| Compound | Symmetry | Case | Functional | Remark | Result |
|---|---|---|---|---|---|
| monoclinic InTaVO6 | C2/c | - | r2SCAN+U | - | magnitude of the V spin magnetic moment with spin-orbit coupling 0.79 μB; net spin moment with SOC 1.00 μB per formula unit |
| Hf5Ti5Sn6 | Amm2 | - | DFT (r2SCAN) | - | ΔEf -0.47 eV atom⁻¹ |
| tetragonal Hf2Zr2O | P4/mmm | - | DFT (r2SCAN) | - | ΔEf -1.19 eV atom⁻¹ |
| Sr2MnGe2O7 | P-421m | - | r2SCAN+U | - | percentage change in lattice constant a for a volume change of 1% 0.32; percent change in lattice parameter c per 1% change in volume 0.37 |
| half-Heusler YAuSn | F-43m | - | DFT (r2SCAN) | - | mass per unit volume 8.95 g cm⁻³; energy above the lowest-energy combination of other phases -176 meV atom⁻¹; energy of cohesion 4.56 eV atom⁻¹ |
| orthorhombic NbNiTe5 | Cmcm | - | r2SCAN with spin–orbit coupling | The undoped crystal's own electrons and holes change the coefficient by 10 μV/K or more up to 10²¹ per cm³ at 300 K, up to 10²¹ at 600 K and up to 10²¹ at 900 K, and the second set's often at heavier doping and lower temperature too. Those values, of which some even have their sign reversed, hang on the overlap, and on giving electrons and holes the same relaxation time. r2SCAN can close a real gap. HSE06 gives these bands no gap | intrinsic electrical conductivity in the c direction divided by the relaxation time at 300 K 120 ×10¹⁸ per Ω m s; intrinsic electrical conductivity in the c direction divided by the relaxation time at 600 K 110 ×10¹⁸ per Ω m s; intrinsic electrical conductivity in the c direction divided by the relaxation time at 900 K 120 ×10¹⁸ per Ω m s |
| monoclinic Fe8Co3 | C2/m | (110) surface plane | DFT (r2SCAN) | - | electron work function 4.12 eV |
| monoclinic SrSb2F10 | Cc | - | r2SCAN+rVV10 | - | mean atoms-in-molecules (AIM) basin volume for Sr 16.9 Å^3; mean atoms-in-molecules (AIM) basin volume for Sb 13.2 Å^3; mean atoms-in-molecules (AIM) basin volume for F 14.6 Å^3 |
| Ca3C3S | Cm | - | DFT (r2SCAN) | - | Bader partial charge averaged over Ca sites 1.47 e; Bader partial charge averaged over C sites -0.96 e; Bader partial charge averaged over S sites -1.52 e |
| amorphous O0.5714In0.1429Ga0.1429Zn0.1429 | - | Na_Zn center, mean across sites | hybrid DFT (HSE06) | this method missed its lab check; a learned potential made the glass; only 1 of 6 sites gave a value | vertical transition level (-1 → 0) relative to the valence band maximum 0.13 eV; unrelaxed charge transition level, energy below E_CBM, -1 → 0 in the -1 geometry 2.63 eV |
| hexagonal Zr3NiPtAuAl3 | P-6 | - | DFT (r2SCAN) | - | interband ε2 at 0.5 eV 51; interband ε2 at 0.75 eV 42; interband ε2 at 1 eV 43; interband ε2 at 1.25 eV 39; interband ε2 at 1.5 eV 30; interband ε2 at 2 eV 24 |
| monoclinic Au4InGaBi2 | P2/m | - | DFT (r2SCAN) | - | shortest Au–Ga distance 2.65 Å; shortest Au–In distance 2.79 Å; shortest Au–Bi distance 2.94 Å |